DFT results

At the r²SCAN+U level, Cu<sub>2</sub>GeNiO<sub>4</sub> (P2/m) shows an electron effective mass of 0.58 electron masses.

At the MS-B86bl level, CsNbCl6 (F-43m) (remark: doubtful) shows an electron effective mass of 4.16 electron masses.

At the r²SCAN+U level, LuNiF<sub>6</sub> (lutetium nickel fluoride) (C2/m) shows an electron effective mass of 1.90 electron masses.

At the r2SCAN level, KTlMgF4 (I4mm) shows an electron effective mass of 0.61 electron masses.